Simulation summary

According to r²SCAN, against HSE06's band edges, P_i in Gd2S3-type yttrium oxide has a position of the defect's donor level below E_CBM of 1.18 eV, an EA − EV of 3.10 eV and a deepest defect level measured from the nearest band edge of 1.30 eV.
At the r2SCAN meta-GGA level, InZn3AgS5 in P1 shows a theoretical band gap Eg of 1.74 eV.